First-principles data

1. cubic Y4IrIn [F-43m], Co-on-Ir substitution, sublattice concentration 1/4: r2SCAN DOS within ~0.4 eV of EF 0.788 states/eV per atom
2. CaPd6Cu6 [C2/m], neutral Pd-on-Cu antisite (site 2 of 2), 26-atom cell: HSE06 (remark: doubtful: the average over energy may be far from the value at the Fermi level itself, and can even change the other way) DOS within ~0.4 eV of EF 0.228 states/eV per atom
3. monoclinic Y2Fe2In [P2/m]: PBEsol DOS within ~0.4 eV of EF 0.950 states/eV per atom, G_VRH 38.84 GPa, E_Hill 101.6 GPa, Poisson's ratio (Voigt–Reuss–Hill average) 0.307, longitudinal wave velocity of the polycrystalline aggregate 4.566 km s⁻¹, transverse wave speed cT in a polycrystalline solid 2.407 km s⁻¹
4. tetragonal TaNb2CrN2 [P4/nmm]: HSE06 DOS within ~0.4 eV of EF 0.382 states/eV per atom
5. tetragonal LuMnNiGe2 [I-4m2]: HSE06 DOS within ~0.4 eV of EF 0.230 states/eV per atom, spin polarization near the Fermi level -2.70 %, highest spin magnetic moment among all atomic sites 4.021 μB
6. cubic Fr2TaCl6 [Fm-3m], S-on-Cl substitution, sublattice concentration 1/24: r2SCAN DOS within ~0.4 eV of EF 0.724 states/eV per atom
7. orthorhombic MgLa2Zn4In3 [C222], Ge-on-In substitution (4-fold site), sublattice concentration 1/9: SG4 DOS within ~0.4 eV of EF 0.377 states/eV per atom
8. trigonal NbTa3Co7Cu [P3m1]: MGGAC DOS within ~0.4 eV of EF 0.916 states/eV per atom, spin polarization near the Fermi level 16.38 %, highest spin magnetic moment among all atomic sites 1.585 μB
9. orthorhombic Ta5Mo [Cmmm]: PBEsol DOS within ~0.4 eV of EF 1.134 states/eV per atom, G_VRH 64.34 GPa, E_Hill 175.7 GPa, highest zone-center phonon frequency of the computed cell 197.4 cm⁻¹, Poisson's ratio (Voigt–Reuss–Hill average) 0.365, longitudinal wave velocity of the polycrystalline aggregate 4.340 km s⁻¹
10. tetragonal CuAgAl2O4 [I-4]: BLYP DOS within ~0.4 eV of EF 0.553 states/eV per atom
11. tetragonal HfZr4N4 [I4/m], Bi-on-Hf substitution, sublattice concentration 1/4: HSE12 DOS within ~0.4 eV of EF 0.284 states/eV per atom
12. rhombohedral CrCu3Te3Se [R3m]: r2SCAN DOS within ~0.4 eV of EF 0.477 states/eV per atom, spin polarization near the Fermi level 30.43 %, highest zone-center phonon frequency of the computed cell 298.4 cm⁻¹, highest spin magnetic moment among all atomic sites 2.302 μB, ΔH_mix relative to CrCu3Se4 (P-43m) and CrCu3Te4 (P-43m) 2.001 meV/atom
13. tetragonal WMoRhAl5 [P4/mmm]: r²SCAN+SOC DOS within ~0.4 eV of EF 0.590 states/eV per atom
14. rhombohedral Fe4CoAl2 [R-3m], neutral Al-on-Fe antisite defect (next to 4 Al, 3 Co and 7 Fe), 28-atom simulation cell: r2SCAN DOS within ~0.4 eV of EF 0.597 states/eV per atom, spin polarization near the Fermi level -34.45 %, total spin magnetic moment of the cell 40.41 μB, highest spin magnetic moment among all atomic sites 2.719 μB
15. tetragonal Mn6C2O [P-421m]: PBEsol DOS within ~0.4 eV of EF 0.929 states/eV per atom, spin polarization near the Fermi level 6.52 %, highest spin magnetic moment among all atomic sites 1.870 μB, total-energy difference E − E(ordered P42/mnm) 17.08 meV/atom
16. triclinic Ti4NbW3Cu4 [P-1]: HSE06 DOS within ~0.4 eV of EF 0.505 states/eV per atom
17. tetragonal BaNi2SnSb [P4/nmm], neutral missing Sb atom, 30-atom simulation cell: optB88-vdW DOS within ~0.4 eV of EF 0.623 states/eV per atom
18. orthorhombic W3Pd13 [Amm2]: HSE06 DOS within ~0.4 eV of EF 0.509 states/eV per atom
19. rhombohedral HfZr3Ti4N8 [R3m]: HSE12s DOS within ~0.4 eV of EF 0.319 states/eV per atom
20. cubic VAu3 [Pm-3m], FM configuration: HSE06 DOS within ~0.4 eV of EF 0.387 states/eV per atom, spin polarization near the Fermi level 4.82 %, highest spin magnetic moment among all atomic sites 2.648 μB
21. orthorhombic TiCoSi [Pnma], uniaxial strain ∥ [100]: +2%, transverse dimensions constant: r2SCAN DOS within ~0.4 eV of EF 0.706 states/eV per atom, energy relative to the unstrained structure 4.332 meV/atom, tension-positive uniaxial stress 5.935 GPa
22. Ta2Sn2S7Se [P3m1], at 1 GPa: LDA DOS within ~0.4 eV of EF 0.309 states/eV per atom
23. Ba2MgAu3Zn4 [P-4m2], Cd substituting for Mg, 1 in 4: PBEsol DOS within ~0.4 eV of EF 0.510 states/eV per atom
24. orthorhombic Nb11Os [Immm], P = 6 GPa: optPBE-vdW DOS within ~0.4 eV of EF 1.097 states/eV per atom
25. Sc2HfZr2Co2 [P1]: r2SCAN DOS within ~0.4 eV of EF 1.072 states/eV per atom
26. trigonal Sr2YFe3O9 [P-3m1]: PBEsol DOS within ~0.4 eV of EF 0.336 states/eV per atom, spin polarization near the Fermi level -53.93 %, highest spin magnetic moment among all atomic sites 2.663 μB
27. orthorhombic La4Ni3CO7 [Immm], long dopant–dopant distance: r2SCAN DOS within ~0.4 eV of EF 0.226 states/eV per atom, spin polarization near the Fermi level -1.94 %, highest spin magnetic moment among all atomic sites 0.683 μB, energy change ΔE on forming the pair from isolated defects 0.875 eV
28. trigonal B5AlN4As2 [P3m1]: r2SCAN DOS within ~0.4 eV of EF 0.091 states/eV per atom
29. trigonal La3AgAl3Ge2 [P31m], neutral Ag-on-Al antisite defect, 27-atom simulation cell: N12 DOS within ~0.4 eV of EF 0.506 states/eV per atom
30. tetragonal Pt4Pd6LiAg [I4/mmm]: r2SCAN DOS within ~0.4 eV of EF 1.210 states/eV per atom
31. monoclinic YRh2PtB [P2/m], Zr-on-Y substitution, sublattice concentration 1/6: GAM DOS within ~0.4 eV of EF 0.343 states/eV per atom
32. L12 Ni3Sn [Pm-3m], Zn-on-Sn substitution, sublattice concentration 1/8: LDA DOS within ~0.4 eV of EF 1.047 states/eV per atom